Computed values

[r2SCAN+U shifted to the HSE06 gap] rhombohedral La2NiMnO6: optical absorption edge at 1 μm⁻¹ (direct transitions only) = 3.35 eV, calculated onset–gap separation (E_onset − E_gap) = 0.64 eV, optical absorption edge at 10 μm⁻¹ (direct transitions only) = 3.39 eV, direct contribution to the absorption coefficient at 589 nm = 0.00 per μm, theoretical maximum power conversion efficiency of a 0.5 μm thick solar cell from direct absorption = 1.5 %
[r2SCAN+rVV10] amorphous Ta43Zr43Y14 oxide (remark: a learned potential made the glass): mass density = 6.64 g/cm³
[r2SCAN] Ba2Ag(PO4)2(100) surface [C2/m], a half-occupied layer of Ag termination above O: Δz of surface Ag (positive away from the slab center) = -0.68 angstrom
[r2SCAN + SOC] SrTiSi2O7 [C2]: spin-orbit-induced spin splitting in the valence band = 0.00 meV, conduction-electron spin splitting = 0.00 meV
[r2SCAN] AgRuO4(103) surface [I41/a], AgO termination above O: Δz of surface O (positive away from the slab center) = 0.03 angstrom, Δz of surface Ag (positive away from the slab center) = -0.35 angstrom
[HSE06] Zn3SeS2 [Cc], Se vacancy (remark: further charges may be stable): (2+/0) defect level above the top of the valence band = 1.60 eV, (2+/0) defect level below the bottom of the conduction band = 1.38 eV, (0/2-) defect level above the top of the valence band = 2.67 eV, (0/2-) defect level below the bottom of the conduction band = 0.31 eV
[DD-RSH-CAM] α-PbO [P4/nmm], C on O's site (remark: further charges may be stable): (-/2-) defect level above the top of the valence band = 1.86 eV, (-/2-) defect level below the bottom of the conduction band = 0.51 eV
[r2SCAN] HoMoO4Cl [C2/m], at 300 K: median phonon MFP for thermal transport = 13 nm, thermal-conductivity-weighted median phonon group velocity = 2.6 km s⁻¹, median lifetime of heat-carrying phonons = 4.5 ps